Simulation summary

| crystal | symmetry | theory | remark | result |
|---|---|---|---|---|
| rhombohedral MgPb<sub>2</sub>Zn<sub>2</sub>S<sub>5</sub> | #160 | PBEsol | - | atomic volume 19.8 Å³ per atom |
| orthorhombic HfCuSi | #62 | r²SCAN | - | G-modulus 95 GPa; tensile modulus 239 GPa |
| hexagonal Pd<sub>2</sub>Si (palladium silicide) | #189 | r²SCAN with spin–orbit coupling | The undoped crystal's own electrons and holes change the coefficient by 10 μV/K or more up to 10²¹ per cm³ at 300 K, up to 10²¹ at 600 K and up to 10²¹ at 900 K, and the second set's often at heavier doping and lower temperature too. Those values hang on the overlap, and on giving electrons and holes the same relaxation time. HSE06 gives these bands no gap | n<sub>i</sub>(300 K) 2.4e+21 cm⁻³; n<sub>i</sub>(600 K) 2.4e+21 cm⁻³; n<sub>i</sub>(900 K) 2.5e+21 cm⁻³ |
| alpha-Hg3S2Cl2 | I213 | r²SCAN+rVV10 | - | E<sub>f</sub> -0.56 eV/atom |
| TbNi2P2 | I4/mmm | r²SCAN | - | worst-axis ρ<sub>0λ</sub> 16.9 ×10⁻¹⁶ Ω m² |
| monoclinic ZrTiGeSi<sub>3</sub> | #5 | PBEsol | - | room-temperature resistivity 13.6 uOhm cm |
| monoclinic AlAsS<sub>3</sub> | #12 | r²SCAN+rVV10 | - | nearest-neighbour As–S distance 2.23 Å; nearest-neighbour Al–S distance 2.33 Å |
| Sr2ScAlSe5 | Cmc2_1 | r²SCAN with spin–orbit coupling | - | intrinsic σ/τ along the a axis at 900 K 0.00015 ×10¹⁸ per Ω m s; σ<sub>b</sub>/τ (undoped, 900 K) 4.2e-05 ×10¹⁸ per Ω m s; intrinsic c-axis conductivity normalised by the relaxation time τ at 900 K 6.3e-05 ×10¹⁸ per Ω m s |